Calculated properties

## TiNi2Sn (space group Fm-3m), P = 2 GPa
GGA-PBEsol results
density of states within about 0.2 eV of the Fermi level: 0.642 states/eV per atom
mean Fermi velocity: 3.137 10⁵ m/s
shear modulus (Hill average): 44.58 GPa
Young's modulus (Hill average): 123.7 GPa
elastic constant C11: 205.7 GPa
elastic constant C12: 172.3 GPa

## Ta2ZrC3 (space group I4/mmm)
DFT-LDA results
energy of formation: -0.77 eV/atom

## CNCl (space group Pmmn)
r2SCAN+rVV10 results
calculated least direct gap: 6.26 eV

## ScInN2 (space group R3m), -1.6% biaxial strain in the (0001) plane
GGA-PBEsol results
elastic constant C33: 252.7 GPa
elastic constant C44: 29.69 GPa
energy relative to the unstrained cell: 6.678 meV/atom
mean in-plane stress, positive in tension: -4.524 GPa
Poisson's ratio (Hill average): 0.370
longitudinal speed of sound in a polycrystal: 6.294 km/s

## MgTi2O4 (space group P4_12_12)
r²SCAN results
net moment: 0.00 μB/atom

## CaBe2Se3 (space group Cmc2_1)
r2SCAN+rVV10 results
net moment: 0.00 μB/atom

## Sc2H2O (space group P-3m1)
r²SCAN results
density: 3.75 g/cm³
energy above competing phases: -12 meV/atom
cohesive energy: 4.86 eV/atom
states at Fermi level: 0.17 per eV per atom

## MgLa (space group Pm-3m), on the lattice of MgY
GGA-PBEsol results
remark: doubtful
electron-phonon coupling constant λ: 0.564
electrons' mean free path at 300 K: 3.995 nm